| Compound | Space group | System | Functional | Remark | Result |
|---|---|---|---|---|---|
| FeN2 | No. 58 | (010) surface plane, thickness t = 4.6 Å | r2SCAN+rVV10 | - | calculated energy gap 0.0 eV |
| GeS2 | No. 164 | - | r2SCAN | - | magnetization M 0.0 μB per atom |
| La2YMgCo | P4/mmm | - | r2SCAN | - | average interband ε₂ between 800 and 2500 nm 41 |
| tetragonal AlInP2(112) [zincblende (110)]/tetragonal AgInS2(110) junction, fit 2 | - | - | r2SCAN+rVV10 | not checked against measurements | valence-band edge of AlInP2 above that of AgInS2 0.07 eV; conduction-band edge of AlInP2 above that of AgInS2 1.08 eV |